Calculated properties

## BaSrAg₂As₂ (No. 164)
r2SCAN results
S at 298.15 K: 261.90 J/(mol K)

## RbNa2AuO2 (Pnnm)
r2SCAN results
isochoric molar heat capacity at 50 K: 46.8 J/(mol K)
isochoric molar heat capacity at 100 K: 85.2 J/(mol K)
isochoric molar heat capacity at 200 K: 120.0 J/(mol K)
isochoric molar heat capacity at 298 K: 133.2 J/(mol K)
isochoric molar heat capacity at 600 K: 145.2 J/(mol K)
isochoric molar heat capacity at 1000 K: 147.6 J/(mol K)

## BaCrTeO₆ (No. 5)
r2SCAN results
vibrational entropy S_vib at T = 50 K: 18.9 J/(mol K)
vibrational entropy S_vib at T = 100 K: 54.0 J/(mol K)
vibrational entropy S_vib at T = 200 K: 122.4 J/(mol K)
vibrational entropy S_vib at T = 298 K: 180.9 J/(mol K)
vibrational entropy S_vib at T = 600 K: 313.2 J/(mol K)
vibrational entropy S_vib at T = 1000 K: 422.1 J/(mol K)

## Pb-doped PtBi₂ (Pb on 5/16 Bi sites)
r2SCAN results
relative formation volume ΔVf/V_elements: -7.98 %
energy of formation ΔEf: -0.246 eV/atom
energy above the convex hull of competing phases: 0.016 eV/atom

## SrNiAuCd (No. 160), under biaxial strain of +1.5% in the (112̄0) plane
PBEsol+DMFT results
coefficient of the T-linear term in the electronic heat capacity: 5.516 mJ/(mol K²)

## amorphous hafnium silicon oxynitride (Si/(Hf+Si) = 0.46, N/(N+O) = 0.5)
r²SCAN+rVV10 results
remark: a learned potential made the glass
vibrational entropy at 300 K: 2.01 k_B per atom
zero-point vibrational energy: 86.6 meV atom⁻¹

## Sr2P (R-3m)
r²SCAN+rVV10 results
distance to the convex hull: 69 meV atom⁻¹
cohesive energy: 3.49 eV per atom
DOS(EF): 0.30 per eV per atom
band-structure Sommerfeld coefficient γ_band: 2.16 mJ/(mol K²)
ρ: 2.80 g/cm³

## Zn7Ga3 (P-1)
r2SCAN results
distance to the convex hull: 58 meV atom⁻¹
cohesive energy: 1.82 eV per atom
DOS(EF): 0.24 per eV per atom
band-structure Sommerfeld coefficient γ_band: 5.8 mJ/(mol K²)
ρ: 7.03 g/cm³

## RePtMo2S8 (P-6m2)
PBEsol+DMFT results
coefficient of the T-linear term in the electronic heat capacity: 18.86 mJ/(mol K²)

## Y₂Ni₄InGa₃ (No. 115)
r2SCAN results
distance to the convex hull: 59 meV atom⁻¹
cohesive energy: 4.31 eV per atom
DOS(EF): 0.71 per eV per atom
band-structure Sommerfeld coefficient γ_band: 16.7 mJ/(mol K²)
ρ: 7.30 g/cm³

## Ag₂AuGe (No. 216)
r2SCAN results
distance to the convex hull: 152 meV atom⁻¹
cohesive energy: 3.16 eV per atom
DOS(EF): 0.19 per eV per atom
band-structure Sommerfeld coefficient γ_band: 1.84 mJ/(mol K²)
ρ: 11.43 g/cm³
SOC-corrected formation energy: 0.103 eV per atom

## Ag₂Al₂Se₃S (No. 5)
PBEsol results
orientation-averaged linear thermal expansion coefficient αL(300 K): 2.600 10⁻⁶/K
average Grüneisen parameter at 300 K: 0.259
heat capacity at constant pressure (300 K): 182.96 J/(mol K)
S at 298.15 K: 289.92 J/(mol K)

## TiGeO₄ (No. 65)
r²SCAN, harmonic results
edge wavenumber ratio ν_high/ν_low for the first gap in the r2SCAN lattice vibration spectrum (1 in the absence of a gap): 1
r2SCAN ZPE: 77.6 meV atom⁻¹
entropy of lattice vibrations at 298 K at the r2SCAN level: 88.8 J/(mol K)

## Sr₂Au₃As (No. 44)
r²SCAN, harmonic, at constant volume results
harmonic heat capacity CV at 298 K (r2SCAN): 146.4 J/(mol K)

## SrCuNiP₂ (No. 22), F222 ordered phase
PBEsol+DMFT results
coefficient of the T-linear term in the electronic heat capacity: 4.545 mJ/(mol K²)

## ScAuAl2 (P4/mmm)
r2SCAN results
distance to the convex hull: 81 meV atom⁻¹
cohesive energy: 4.25 eV per atom
DOS(EF): 0.34 per eV per atom
band-structure Sommerfeld coefficient γ_band: 3.16 mJ/(mol K²)
ρ: 7.14 g/cm³
SOC-corrected formation energy: -0.611 eV per atom

## Na2CdSiO4 (Pc)
r²SCAN, harmonic, at constant volume results
harmonic heat capacity CV at 298 K (r2SCAN): 150.4 J/(mol K)

## Y₂Co₂Cu (No. 15)
r2SCAN results
distance to the convex hull: 113 meV atom⁻¹
cohesive energy: 4.38 eV per atom
DOS(EF): 0.52 per eV per atom
band-structure Sommerfeld coefficient γ_band: 6.10 mJ/(mol K²)
ρ: 6.62 g/cm³

## Ta₅Mo₄Rh (No. 123)
r2SCAN results
distance to the convex hull: 31 meV atom⁻¹
cohesive energy: 7.04 eV per atom
DOS(EF): 0.53 per eV per atom
band-structure Sommerfeld coefficient γ_band: 12.5 mJ/(mol K²)
ρ: 13.99 g/cm³
SOC-corrected formation energy: -0.278 eV per atom

## NbRh (Amm2)
r2SCAN results
distance to the convex hull: 25 meV atom⁻¹
cohesive energy: 6.36 eV per atom
DOS(EF): 0.60 per eV per atom
band-structure Sommerfeld coefficient γ_band: 2.82 mJ/(mol K²)
ρ: 10.31 g/cm³

## CeRh₂Sn (No. 38)
r2SCAN results
distance to the convex hull: 0.0 meV atom⁻¹
cohesive energy: 5.37 eV per atom
DOS(EF): 0.36 per eV per atom
band-structure Sommerfeld coefficient γ_band: 3.40 mJ/(mol K²)
ρ: 9.99 g/cm³
SOC-corrected formation energy: -0.839 eV per atom

## rhombohedral Ni3Se2 (R32), (0001) surface, 19.0 Å film
PBEsol+DMFT results
coefficient of the T-linear term in the electronic heat capacity: 11.435 mJ/(mol K²)

## Ta₂Ru (No. 140)
PBEsol+DMFT results
coefficient of the T-linear term in the electronic heat capacity: 6.960 mJ/(mol K²)

## NaLiS (No. 129)
r2SCAN results
isochoric molar heat capacity at 50 K: 12.0 J/(mol K)
isochoric molar heat capacity at 100 K: 34.8 J/(mol K)
isochoric molar heat capacity at 200 K: 57.6 J/(mol K)
isochoric molar heat capacity at 298 K: 66.0 J/(mol K)
isochoric molar heat capacity at 600 K: 72.3 J/(mol K)
isochoric molar heat capacity at 1000 K: 73.8 J/(mol K)